First-principles data

cubic Mg$_6$SnO$_8$ [Fm$\bar{3}$m, cubic]
functional: DFT (r2SCAN)
isochoric heat capacity (50 K): 15 J/(mol K)
isochoric heat capacity (100 K): 78 J/(mol K)
isochoric heat capacity (200 K): 212 J/(mol K)
isochoric heat capacity (298 K): 280 J/(mol K)
isochoric heat capacity (600 K): 346 J/(mol K)
isochoric heat capacity (1000 K): 364 J/(mol K)

orthorhombic YAsS [Pnma, orthorhombic]
functional: DFT (r2SCAN)
isochoric heat capacity (50 K): 17.1 J/(mol K)
isochoric heat capacity (100 K): 44.1 J/(mol K)
isochoric heat capacity (200 K): 64.2 J/(mol K)
isochoric heat capacity (298 K): 69.9 J/(mol K)
isochoric heat capacity (600 K): 73.5 J/(mol K)
isochoric heat capacity (1000 K): 74.4 J/(mol K)

monoclinic V$_5$Te$_4$ [C2/m, monoclinic]
functional: DFT (r2SCAN)
isochoric heat capacity (50 K): 63.0 J/(mol K)
isochoric heat capacity (100 K): 144.0 J/(mol K)
isochoric heat capacity (200 K): 198.0 J/(mol K)
isochoric heat capacity (298 K): 211.5 J/(mol K)
isochoric heat capacity (600 K): 221.4 J/(mol K)
isochoric heat capacity (1000 K): 223.2 J/(mol K)

MgMn5O8 [I-4m2]
functional: r2SCAN+U
isochoric heat capacity (50 K): 25 J/(mol K)
isochoric heat capacity (100 K): 92 J/(mol K)
isochoric heat capacity (200 K): 204 J/(mol K)
isochoric heat capacity (298 K): 265 J/(mol K)
isochoric heat capacity (600 K): 323 J/(mol K)
isochoric heat capacity (1000 K): 340 J/(mol K)

apatite-type Sr$_5$V$_3$O$_{12}$F
functional: DFT (r2SCAN)
isochoric heat capacity (50 K): 94 J/(mol K)
isochoric heat capacity (100 K): 216 J/(mol K)
isochoric heat capacity (200 K): 344 J/(mol K)
isochoric heat capacity (298 K): 407 J/(mol K)
isochoric heat capacity (600 K): 483 J/(mol K)
isochoric heat capacity (1000 K): 508 J/(mol K)

orthorhombic Cu$_4$O(PO$_4$)$_2$ [Pnma, orthorhombic]
functional: DFT (r2SCAN)
isochoric heat capacity (50 K): 45 J/(mol K)
isochoric heat capacity (100 K): 114 J/(mol K)
isochoric heat capacity (200 K): 206 J/(mol K)
isochoric heat capacity (298 K): 260 J/(mol K)
isochoric heat capacity (600 K): 332 J/(mol K)
isochoric heat capacity (1000 K): 357 J/(mol K)

Ti7TaC8 [Fm-3m]
functional: DFT (r2SCAN)
isochoric heat capacity (50 K): 14 J/(mol K)
isochoric heat capacity (100 K): 72 J/(mol K)
isochoric heat capacity (200 K): 195 J/(mol K)
isochoric heat capacity (298 K): 274 J/(mol K)
isochoric heat capacity (600 K): 360 J/(mol K)
isochoric heat capacity (1000 K): 384 J/(mol K)

monoclinic Ag$_2$B$_2$SeS$_3$ [C2, monoclinic]
functional: DFT (r2SCAN)
isochoric heat capacity (50 K): 49.6 J/(mol K)
isochoric heat capacity (100 K): 89.6 J/(mol K)
isochoric heat capacity (200 K): 139.2 J/(mol K)
isochoric heat capacity (298 K): 164.0 J/(mol K)
isochoric heat capacity (600 K): 188.8 J/(mol K)
isochoric heat capacity (1000 K): 195.2 J/(mol K)